Calculated properties

formula & symmetry & theory & remark & result \\
\hline
Sr3Au2Zn4 & C2/m & r2SCAN meta-GGA & - & elastic stiffness constant C44 15.8 GPa; elastic stiffness constant C55 16.4 GPa; elastic stiffness constant C66 16.2 GPa; elastic stiffness constant C15 -8.1 GPa; elastic stiffness constant C25 -10.3 GPa; elastic stiffness constant C35 -8.2 GPa \\
MoO2F2 (molybdenum difluoride dioxide) & Pmc21 & r²SCAN+rVV10 & elastically unstable & elastic stiffness constant C11 14.0 GPa; elastic stiffness constant C12 1.5 GPa; elastic stiffness constant C13 1.8 GPa; elastic stiffness constant C22 78.3 GPa; elastic stiffness constant C23 32.0 GPa; elastic stiffness constant C33 73.2 GPa \\
BiSnF7 & P21/c & r2SCAN meta-GGA & - & elastic stiffness constant C44 50.1 GPa; elastic stiffness constant C55 39.0 GPa; elastic stiffness constant C66 29.9 GPa; elastic stiffness constant C15 17.1 GPa; elastic stiffness constant C25 -13.0 GPa; elastic stiffness constant C35 -0.1 GPa \\
HfZrZn2In & Amm2 & r2SCAN meta-GGA & - & elastic stiffness constant C44 86.3 GPa; elastic stiffness constant C55 71.4 GPa; elastic stiffness constant C66 89.6 GPa \\
C8H3BrO4Zn & P21/c & r²SCAN+rVV10 & - & elastic stiffness constant C11 26.9 GPa; elastic stiffness constant C12 15.2 GPa; elastic stiffness constant C13 11.1 GPa; elastic stiffness constant C22 30.2 GPa; elastic stiffness constant C23 9.2 GPa; elastic stiffness constant C33 18.4 GPa \\
Cd4SeS3 & R3m & r²SCAN+rVV10 & - & elastic stiffness constant C11 87.1 GPa; elastic stiffness constant C12 49.6 GPa; elastic stiffness constant C13 44.5 GPa; elastic stiffness constant C33 92.8 GPa; elastic stiffness constant C44 13.3 GPa; elastic stiffness constant C14 7.2 GPa \\
C14H13CoNO7 & P-1 & r²SCAN+rVV10 & - & elastic stiffness constant C11 32.4 GPa; elastic stiffness constant C12 13.4 GPa; elastic stiffness constant C13 22.2 GPa; elastic stiffness constant C22 32.1 GPa; elastic stiffness constant C23 5.8 GPa; elastic stiffness constant C33 56.1 GPa \\
Ca2Ir2In & Immm & r2SCAN meta-GGA & - & elastic stiffness constant C11 169 GPa; elastic stiffness constant C12 99.1 GPa; elastic stiffness constant C13 53.0 GPa; elastic stiffness constant C22 187 GPa; elastic stiffness constant C23 41.6 GPa; elastic stiffness constant C33 114 GPa \\
Pm2O3 & P-3m1 & r2SCAN meta-GGA & - & elastic stiffness constant C11 241 GPa; elastic stiffness constant C12 141 GPa; elastic stiffness constant C13 95.8 GPa; elastic stiffness constant C33 160 GPa; elastic stiffness constant C44 77.0 GPa; elastic stiffness constant C14 40.4 GPa \\
Zn2V3O8 & C2/m & r²SCAN+U & - & elastic stiffness constant C46 -21.1 GPa \\
CaMgTe2 & R-3m & r²SCAN+rVV10 & - & elastic stiffness constant C11 81.9 GPa; elastic stiffness constant C12 27.3 GPa; elastic stiffness constant C13 28.9 GPa; elastic stiffness constant C33 82.5 GPa; elastic stiffness constant C44 30.9 GPa; elastic stiffness constant C14 2.9 GPa \\
La3Pt4Si4 & Immm & r2SCAN meta-GGA & - & elastic stiffness constant C44 54.0 GPa; elastic stiffness constant C55 47.8 GPa; elastic stiffness constant C66 31.6 GPa \\